Computed values

According to PBEsol, quasi-harmonic to first order, at constant pressure, with the electrons' part, if any, Er3Tl (Pm-3m) has a molar heat capacity C_p at 300 K using the PBEsol functional of 104.0 J/(mol K).
At the PBEsol, quasi-harmonic to first order, at constant pressure, with the electrons' part, if any level, Ga3Si5P2 (I-4m2) shows a molar heat capacity C_p at 300 K using the PBEsol functional of 215 J/(mol K).
At the PBEsol, quasi-harmonic to first order, at constant pressure, with the electrons' part, if any level, LaNi2P2 (I4/mmm) shows a molar heat capacity C_p at 300 K using the PBEsol functional of 119.5 J/(mol K).
At the PBEsol, quasi-harmonic to first order, at constant pressure level, NaBaIrH6 (F-43m) shows a molar heat capacity C_p at 300 K using the PBEsol functional of 122.4 J/(mol K).
At the PBEsol, quasi-harmonic to first order, at constant pressure level, CsCd3ScS5 (R3m) shows a molar heat capacity C_p at 300 K using the PBEsol functional of 235 J/(mol K).
According to PBEsol, quasi-harmonic to first order, at constant pressure, with the electrons' part, if any, LaRu4Ir4Ga8 (I4/mmm) has a molar heat capacity C_p at 300 K using the PBEsol functional of 416 J/(mol K).
According to PBEsol, quasi-harmonic to first order, at constant pressure, ordered Rb0.5Na0.5BeF3 (P21) has a molar heat capacity C_p at 300 K using the PBEsol functional of 99.5 J/(mol K).
According to PBEsol, quasi-harmonic to first order, at constant pressure, ScNbGaC (P-6m2) has a molar heat capacity C_p at 300 K using the PBEsol functional of 84.4 J/(mol K).
According to PBEsol, quasi-harmonic to first order, at constant pressure, with the electrons' part, if any, Zr5Tl3Sn (P63/mcm) has a molar heat capacity C_p at 300 K using the PBEsol functional of 228.6 J/(mol K).
At the PBEsol, quasi-harmonic to first order, at constant pressure, with the electrons' part, if any level, BaPd2Cd4 (P42/mnm) shows a molar heat capacity C_p at 300 K using the PBEsol functional of 177.1 J/(mol K).
At the PBEsol, quasi-harmonic to first order, at constant pressure, with the electrons' part, if any level, HoAgCdZn (F-43m) shows a molar heat capacity C_p at 300 K using the PBEsol functional of 101.6 J/(mol K).
At the PBEsol, quasi-harmonic to first order, at constant pressure level, In2Ti3TeO12 (C2) shows a molar heat capacity C_p at 300 K using the PBEsol functional of 338 J/(mol K).
At the PBEsol, quasi-harmonic to first order, at constant pressure level, DyAs (Fm-3m) shows a molar heat capacity C_p at 300 K using the PBEsol functional of 48.8 J/(mol K).
At the PBEsol, quasi-harmonic to first order, at constant pressure level, MgHfH4 (R-3m) shows a molar heat capacity C_p at 300 K using the PBEsol functional of 66.6 J/(mol K).
According to PBEsol, quasi-harmonic to first order, at constant pressure, with the electrons' part, if any, Na3TbTl4 (I-4m2) has a molar heat capacity C_p at 300 K using the PBEsol functional of 204.0 J/(mol K).
According to PBEsol, quasi-harmonic to first order, at constant pressure, ZrGe (zirconium monogermanide) (Fm-3m) has a molar heat capacity C_p at 300 K using the PBEsol functional of 47.4 J/(mol K).
At the PBEsol, quasi-harmonic to first order, at constant pressure, with the electrons' part, if any level, Y3Sc2Al5B20 (Cmmm) shows a molar heat capacity C_p at 300 K using the PBEsol functional of 486 J/(mol K).
According to PBEsol, quasi-harmonic to first order, at constant pressure, with the electrons' part, if any, ZrRh2P2 (P-3m1) has a molar heat capacity C_p at 300 K using the PBEsol functional of 114.0 J/(mol K).
At the PBEsol, quasi-harmonic to first order, at constant pressure, with the electrons' part, if any level, Zr2Ga (I4/mcm) shows a molar heat capacity C_p at 300 K using the PBEsol functional of 74.4 J/(mol K).
At the PBEsol, quasi-harmonic to first order, at constant pressure, with the electrons' part, if any level, AcPdSn (Imm2) shows a molar heat capacity C_p at 300 K using the PBEsol functional of 76.2 J/(mol K).
At the PBEsol, quasi-harmonic to first order, at constant pressure level, CsUSbO6 (Imma) shows a molar heat capacity C_p at 300 K using the PBEsol functional of 182.7 J/(mol K).
At the PBEsol, quasi-harmonic to first order, at constant pressure, with the electrons' part, if any level, Hf3Mo2Ga3H (P63/mcm) shows a molar heat capacity C_p at 300 K using the PBEsol functional of 209.7 J/(mol K).
According to PBEsol, quasi-harmonic to first order, at constant pressure, Zr2CSe MAX phase has a molar heat capacity C_p at 300 K using the PBEsol functional of 86.0 J/(mol K).
At the PBEsol, quasi-harmonic to first order, at constant pressure, with the electrons' part, if any level, NiH (P63/mmc) shows a molar heat capacity C_p at 300 K using the PBEsol functional of 36.0 J/(mol K).
At the PBEsol, quasi-harmonic to first order, at constant pressure, with the electrons' part, if any level, Sc2CSb (P63/mmc) shows a molar heat capacity C_p at 300 K using the PBEsol functional of 88.4 J/(mol K).
According to PBEsol, quasi-harmonic to first order, at constant pressure, with the electrons' part, if any, Tb2GeTe (R-3m) has a molar heat capacity C_p at 300 K using the PBEsol functional of 98.8 J/(mol K).
According to PBEsol, quasi-harmonic to first order, at constant pressure, with the electrons' part, if any, ordered Hf0.5Ti0.5Pt3 (P4/mmm) has a molar heat capacity C_p at 300 K using the PBEsol functional of 98.4 J/(mol K).
According to PBEsol, quasi-harmonic to first order, at constant pressure, LaTbC4 (C2/m) has a molar heat capacity C_p at 300 K using the PBEsol functional of 118.2 J/(mol K).
According to PBEsol, quasi-harmonic to first order, at constant pressure, with the electrons' part, if any, NiIn2 (I4/mcm) has a molar heat capacity C_p at 300 K using the PBEsol functional of 76.2 J/(mol K).
At the PBEsol, quasi-harmonic to first order, at constant pressure level, Y3Th2CoC2 (Pmmm) shows a molar heat capacity C_p at 300 K using the PBEsol functional of 181.6 J/(mol K).
At the PBEsol, quasi-harmonic to first order, at constant pressure, with the electrons' part, if any level, Heusler DyCu2In shows a molar heat capacity C_p at 300 K using the PBEsol functional of 100.8 J/(mol K).
According to PBEsol, quasi-harmonic to first order, at constant pressure, ordered K0.5Na0.5TmPb2 (P4/mmm) has a molar heat capacity C_p at 300 K using the PBEsol functional of 103.6 J/(mol K).